Task: estimate the r²SCAN shifted to the HSE06 gap result for Ca3Al3SbSi2O14 [P321].
Answer: refractive index at long wavelengths 1.69, electronic permittivity 2.86, refractive index at 589 nm 1.71, birefringence at long wavelengths 0.007, birefringence at 589 nm 0.006 and Abbe number 64

Q: What does r2SCAN meta-GGA give for Y3Pd5Si [Imma]?
A: The electrons per atom (filled shells, Y 4d) is 1.9, the band centre from the Fermi level (filled shells, Y 4d) is -2.44 eV, the electrons per atom (filled shells, Pd 4d) is 9.3, the band centre from the Fermi level (filled shells, Pd 4d) is -3.35 eV, the electrons per atom (filled shells, Si 3p) is 3.0 and the band centre from the Fermi level (filled shells, Si 3p) is -3.73 eV.

Task: estimate the r2SCAN meta-GGA result for PaPtCu [P63/mmc].
Answer: mean interband ε2 from 800 to 2500 nm 35

Q: What does HSE06 with r²SCAN's spin-orbit shift give for monolayer Mo0.25W0.75S2 stacked on monolayer MoTe2?
A: The theoretical lower sheet's gap is 1.37 eV and the theoretical upper sheet's gap is 2.05 eV.

Q: What does r²SCAN with HSE06 band edges give for Ag3Sb on GaN(000-1) (remark: this method failed its lab check)?
A: The electron barrier is 2.15 eV and the hole barrier is 1.01 eV.

Q: What does r2SCAN meta-GGA give for Y3Al2Ge4 [P-1]?
A: The mean Bader basin volume (Y) is 16.6 Å³, the mean Bader basin volume (Al) is 11.1 Å³ and the mean Bader basin volume (Ge) is 28.8 Å³.

Task: estimate the r²SCAN+rVV10 result for a film of cubic ScS (100) on cubic PtAl (100).
Answer: work of separation 1.50 J/m², shortest distance across 2.56 Å and contact potential -1.73 eV

Q: What does HSE06 + spin-orbit coupling give for electrons in AgZnAlF6 [P-31c]?
A: The Seebeck coefficient at 300 K (doping 1e+18 per cm³) is -413 μV/K, the Seebeck coefficient at 300 K (doping 1e+19 per cm³) is -220 μV/K and the Seebeck coefficient at 300 K (doping 1e+20 per cm³) is -71 μV/K.